Compound	Space group	Method	Result
PdBaTe2	I-4m2	r²SCAN	volume of the conventional unit cell (Z = 2) 248.5 Å³; volume per atom 31.06 Å³
Ti14Mg5Li3Si2O32	P1	r²SCAN+U	unit cell volume 602.0 Å³; number of formula units Z 1
Hg3MgCa2O6	C2/m	MACE-MPA-0+D3(BJ) (machine-learned potential)	volume of the unit cell 383.0 Å³; number of formula units Z 2
Al2GaAs3	P3m1	MACE-MPA-0 (machine-learned potential)	volume of the unit cell 140.8 Å³; number of formula units Z 1
Sn2Te2SeS	Pm	PBE	unit cell volume (6 atoms) 187.4 Å³
ordered Hf0.5Zr0.5O2	Cmmm	SevenNet-l3i5 (machine-learned potential)	volume of the unit cell 156.4 Å³; number of atoms in the cell 12
beta-selenium(IV) oxide	-	SCAN+rVV10	unit cell volume 166.3 Å³; number of formula units Z 4
Cu2Pt3W	P4/mmm	PET-OMAD-S (machine-learned potential)	unit cell volume (Z = 1) 83.18 Å³; volume per atom 13.86 Å³